crystal & space group & theory & remark & result \\
\hline
Mg2PN3 & Cmc21 & r²SCAN & signs depend on the cell's orientation & piezoelectric stress coefficient (e15) 0.26 C/m²; piezoelectric stress coefficient (e24) 0.06 C/m²; piezoelectric stress coefficient (e31) 0.82 C/m²; piezoelectric stress coefficient (e32) 0.84 C/m²; piezoelectric stress coefficient (e33) -2.60 C/m² \\
BiFeO$_3$ (bismuth ferrite) & R3m & PBEsol+U & signs depend on the cell's orientation & piezoelectric stress coefficient (e15) 3.45 C/m²; piezoelectric stress coefficient (e22) -1.15 C/m²; piezoelectric stress coefficient (e31) 1.87 C/m²; piezoelectric stress coefficient (e33) 1.75 C/m² \\
InB$_4$O$_7$ & Pmn2$_1$ & r2SCAN and HSE06 & signs depend on the cell's orientation & piezoelectric stress coefficient (e15) 0.67 C/m²; piezoelectric stress coefficient (e24) 1.75 C/m²; piezoelectric stress coefficient (e31) 0.86 C/m²; piezoelectric stress coefficient (e32) 1.22 C/m²; piezoelectric stress coefficient (e33) 0.48 C/m² \\
huntite-type neodymium gallium borate & - & r²SCAN & signs depend on the cell's orientation & piezoelectric stress coefficient (e11) 0.99 C/m²; piezoelectric stress coefficient (e14) -0.34 C/m² \\
Ba5In4Te4S7 & Imm2 & r2SCAN+rVV10 and r2SCAN & signs depend on the cell's orientation & piezoelectric stress coefficient (e15) -0.10 C/m²; piezoelectric stress coefficient (e24) 0.19 C/m²; piezoelectric stress coefficient (e31) -0.22 C/m²; piezoelectric stress coefficient (e32) 0.02 C/m²; piezoelectric stress coefficient (e33) 0.17 C/m² \\
YZrO$_3$ & C2 & r²SCAN & signs depend on the cell's orientation & piezoelectric stress coefficient (e14) 0.07 C/m²; piezoelectric stress coefficient (e16) 0.14 C/m²; piezoelectric stress coefficient (e21) 0.16 C/m²; piezoelectric stress coefficient (e22) 0.29 C/m²; piezoelectric stress coefficient (e23) 0.29 C/m²; piezoelectric stress coefficient (e25) 0.17 C/m² \\
BaAlSi$_5$O$_2$N$_7$ & P1 & r²SCAN & signs depend on the cell's orientation & piezoelectric stress coefficient (e31) -0.14 C/m²; piezoelectric stress coefficient (e32) 0.10 C/m²; piezoelectric stress coefficient (e33) -0.28 C/m²; piezoelectric stress coefficient (e34) 0.07 C/m²; piezoelectric stress coefficient (e35) 0.17 C/m²; piezoelectric stress coefficient (e36) -0.33 C/m² \\
TiFeRuGe & F$\bar{4}$3m & r²SCAN & signs depend on the cell's orientation & piezoelectric stress coefficient (e14) 0.10 C/m² \\
Li$_6$Zr$_6$HCl$_{18}$ & P1 & r2SCAN and HSE06 & signs depend on the cell's orientation & piezoelectric stress coefficient (e11) -0.05 C/m²; piezoelectric stress coefficient (e12) 0.06 C/m²; piezoelectric stress coefficient (e13) -0.07 C/m²; piezoelectric stress coefficient (e14) 0.02 C/m²; piezoelectric stress coefficient (e15) -0.04 C/m²; piezoelectric stress coefficient (e16) 0.14 C/m² \\
Nb$_2$RuPdSn$_2$ & I$\bar{4}$2d & r²SCAN & signs depend on the cell's orientation & piezoelectric stress coefficient (e14) 0.94 C/m²; piezoelectric stress coefficient (e36) 1.04 C/m² \\
Mg3ZnO4 & P-43m & r²SCAN & signs depend on the cell's orientation & piezoelectric stress coefficient (e14) 0.77 C/m² \\
CrSnMoO6 & P42nm & r2SCAN+U and HSE06 & signs depend on the cell's orientation & piezoelectric stress coefficient (e15) 0.20 C/m²; piezoelectric stress coefficient (e31) 0.05 C/m²; piezoelectric stress coefficient (e33) -0.22 C/m² \\
zinc blende beryllium selenide & - & r²SCAN & signs depend on the cell's orientation & piezoelectric stress coefficient (e14) -0.27 C/m² \\
Ca$_2$ZnP$_2$ & Cmc2$_1$ & r²SCAN & signs depend on the cell's orientation & piezoelectric stress coefficient (e15) -0.04 C/m²; piezoelectric stress coefficient (e24) -0.42 C/m²; piezoelectric stress coefficient (e31) 0.02 C/m²; piezoelectric stress coefficient (e32) -0.64 C/m²; piezoelectric stress coefficient (e33) 0.84 C/m² \\
La2Mo2O9 & P1 & r²SCAN & signs depend on the cell's orientation & piezoelectric stress coefficient (e31) -0.38 C/m²; piezoelectric stress coefficient (e32) 0.37 C/m²; piezoelectric stress coefficient (e33) 0.60 C/m²; piezoelectric stress coefficient (e34) 0.06 C/m²; piezoelectric stress coefficient (e35) -0.29 C/m²; piezoelectric stress coefficient (e36) 0.21 C/m² \\
MgMnSe$_2$ & P$\bar{4}$m2 & r2SCAN+rVV10 and HSE06 & signs depend on the cell's orientation & piezoelectric stress coefficient (e15) -0.20 C/m²; piezoelectric stress coefficient (e31) -0.16 C/m² \\